DFT results

formula, space group, theory, remark, result
ordered In₀.₈Ga₀.₂Sb, No. 160, PET-OMat-S (machine-learned potential), -, "unit cell volume (hexagonal axes, 30 atoms) 1059 Å³"
PdLi₂O₂, No. 71, HSE, -, volume of the conventional unit cell (Z = 2) 102.7 Å³
Ni₃Ca₂F₁₂, No. 1, r2SCAN+U, -, volume of the unit cell 210.1 Å³; number of formula units Z 1
OsCuAl, P4/nmm, HSE, -, conventional cell volume (6 atoms) 79.31 Å³; volume per atom 13.22 Å³
CsAlF₄ (caesium tetrafluoroaluminate), No. 123, PET-MAD-S 1.6 (machine-learned potential), -, unit cell volume 89.86 Å³; number of formula units Z 1
RhTa₃B₄, No. 12, GGA-PBE, -, conventional cell volume 350.7 Å³; number of atoms in the cell 32; volume per atom 10.96 Å³
SiSn, R-3m, GFN1-xTB (tight binding), -, "volume of the conventional unit cell (hexagonal axes, 12 atoms) 317.5 Å³; volume per atom 26.46 Å³"
TaLaBa₂O₆, No. 12, PET-MAD-S 1.6 (machine-learned potential), -, cell volume V 323.1 Å³; number of atoms in the cell 20
Ga₅Tl₄Mn₂Y₃, No. 71, GGA-PBE, -, cell volume (28 atoms) 600.3 Å³
ScAlSi2, P-3m1, HISS, -, unit-cell volume (Z = 2) 140.9 Å³
TaMn, Pm-3m, PET-OMAD-S (machine-learned potential), -, unit cell volume 27.61 Å³; number of atoms in the cell 2
rock salt scandium(III) nitride, -, PET-OMat-S (machine-learned potential), -, unit cell volume (Z = 4) 92.23 Å³
TiZrSn₂O₆, No. 160, GGA-PBE, -, conventional cell volume (hexagonal axes) 418.0 Å³; number of formula units Z 3
PbSrCu₂Lu₂Te₆, No. 38, r2SCAN+rVV10, -, volume of the conventional unit cell (Z = 2) 677.9 Å³
Hf4InGa, C2/m, HSE, -, cell volume V (12 atoms) 252.2 Å³
HfCr3C2N2, R-3m, HSE, not the ground state; doubtful, volume of the conventional unit cell (hexagonal axes) 239.2 Å³; number of formula units Z 3
Ba₄SiGe₃O₁₂, No. 1, GGA-PBEsol, -, cell volume 331.2 Å³; number of formula units Z 1
PdSrS₂, No. 63, r2SCAN+rVV10, -, volume of the unit cell 368.2 Å³; number of formula units Z 4; volume per atom 23.01 Å³
YBaTe₂F, No. 123, DFT-LDA, -, cell volume (Z = 1) 148.5 Å³
CrFeSeO₆, No. 149, r2SCAN+U, -, volume of the conventional unit cell 88.83 Å³; number of atoms in the cell 9
HfO₂ (hafnium(IV) oxide), No. 61, SevenNet-l3i5 (machine-learned potential), -, unit cell volume (24 atoms) 280.6 Å³
AlIn₂BP₄, No. 38, GFN1-xTB (tight binding), -, volume of the conventional unit cell (Z = 2) 341.7 Å³
RbLaO2, R-3m, SevenNet-0 (machine-learned potential), -, "unit-cell volume (hexagonal axes, 12 atoms) 240.4 Å³; volume per atom 20.03 Å³"
TiTa₂ZrSi₄, No. 25, PET-OMAD-S (machine-learned potential), doubtful: it relaxed to a cell whose proportions differ from the given one's by over 8%, unit cell volume 127.3 Å³; number of formula units Z 1